Formula & Space group & Case & Theory & Remark & Result \\
\hline
tetragonal NbMo2ZnN (niobium molybdenum zinc nitride) & P4/nmm, No. 129 & - & DFT (PBEsol) & - & shear elastic modulus 111 GPa; elastic modulus 283 GPa \\
wurtzite BeTe & P63mc & at 1 GPa & PET-OMat-S (machine-learned potential) & - & lowest optical-branch frequency at the BZ center (negative for an imaginary mode) 63.84 cm-1; orientation-averaged phonon thermal conductivity at 300 K 65.26 W/m·K; basal-plane (⊥ c) lattice thermal conductivity at T = 300 K 66.65 W/m·K; c-axis component of the lattice thermal conductivity tensor at 300 K 62.48 W/m·K; average lattice thermal conductivity of the isotopically pure crystal at 300 K 122.6 W/m·K \\
rhombohedral SrZrN2 (strontium zirconium nitride) & R-3m, No. 166 & - & HSE06 with spin–orbit coupling & - & relaxation-time-normalized electrical conductivity of the undoped crystal at 600 K 0.00010 ×10¹⁸ per Ω m s; relaxation-time-normalized electrical conductivity of the undoped crystal at 900 K 0.0082 ×10¹⁸ per Ω m s \\
orthorhombic La3YAs4 (lanthanum yttrium arsenide) & Cmmm, No. 65 & - & HSE06 hybrid DFT & - & lowest optical-branch frequency at the BZ center (negative for an imaginary mode) 80.61 cm-1 \\
cubic Fe3PdN (iron palladium nitride) & Pm-3m, No. 221 & - & r2SCAN meta-GGA & - & calculated band gap 0.00 eV \\
orthorhombic intermetallic Sc3Ag2Al & Cmmm, No. 65 & - & r2SCAN meta-GGA & - & shear elastic modulus 37.1 GPa; elastic modulus 97.3 GPa; Poisson coefficient 0.31; mass per unit volume 5.27 g cm⁻³; K 86.5 GPa; universal elastic anisotropy index 2.0 \\
tetragonal AlTiN2 (aluminum titanium nitride) & P4/mmm, No. 123 & - & r2SCAN meta-GGA & - & dω/dP of the highest-frequency phonon 3.8 cm-1/GPa; Grueneisen coefficient of the highest-lying vibrational mode 1.72; lowest mode gamma of vibrations at 50 cm-1 or higher 1.67; bulk modulus (K) 277 GPa \\
cubic Ba2 O6 Sb1 Tl1 & Fm-3m, No. 225 & electron carriers & HSE06 with spin–orbit coupling & - & thermoelectric power (TEP) at 300 K with doping of 1e+18 per cubic centimetre -253 μV K⁻¹; thermoelectric power (TEP) at 300 K with doping of 1e+19 per cubic centimetre -93 μV K⁻¹; thermoelectric power (TEP) at 300 K with doping of 1e+20 per cubic centimetre -24 μV K⁻¹ \\
α-quartz GeO2 & P3121 & N on O's site next to a vacancy of O & HSE06 hybrid DFT & N_O–v_O(0) has rearranged away from the named sites & pairing energy (neutral pair from neutral constituents, positive = bound) 1.26 eV \\
orthorhombic intermetallic Zr4AuCu & Cmmm, No. 65 & - & r2SCAN meta-GGA & - & mass per unit volume 8.511 g cm⁻³; average distance from each atom to its closest neighbor 2.929 Å; a-axis lattice constant 4.602 Å; cell length b 11.54 Å; lattice parameter c 4.597 Å; mean Au-site bond distance (CN = 8) 2.931 Å \\
monoclinic intermetallic Ag3Zn & C2/m, No. 12 & - & r2SCAN meta-GGA & - & ωp 8.45 eV; square root of the mean-square Fermi velocity 13.3 ×10⁵ m/s; resistivity–mean free path product (ρλ) 9.48 ×10⁻¹⁶ Ω m²; lowest free-carrier plasma energy 8.27 eV; maximum plasma frequency 8.64 eV; ρλ product along the best axis 9.20 ×10⁻¹⁶ Ω m² \\
C12H10BiBr3N2 & P-1 & - & r2SCAN+rVV10 & - & shear elastic modulus 8.9 GPa; elastic modulus 23.1 GPa; Poisson coefficient 0.29; mass per unit volume 2.89 g cm⁻³; K 12.2 GPa; universal elastic anisotropy index 18 \\
rhombohedral Ni3Se8 (nickel selenide) & R-3, No. 148 & - & r2SCAN meta-GGA & - & distance between nearest selenium atoms 2.36 Å; minimum Ni–Se interatomic distance 2.48 Å \\
monoclinic F6 In1 Sb1 & C2/m, No. 12 & - & r2SCAN meta-GGA & doubtful & hole effective mass (harmonic mean over directions) 1.254 mₑ \\
AlGeS & R-3m & at 300 K & r2SCAN+rVV10 & - & size of cubic forces relative to harmonic forces in per cent for classical thermal motion 16; percentage of the inverse lifetime of heat-carrying phonons due to four-phonon collisions 7; tunnelling contribution as a percentage of thermal conductivity 0.00 \\
R-3m KYS2(10-14) on Fm-3m PbS(100) & - & - & r2SCAN+rVV10 with HSE06 band edges & - & valence band offset Ev(KYS2) − Ev(PbS) -1.66 eV; conduction band offset Ec(KYS2) − Ec(PbS) 1.15 eV \\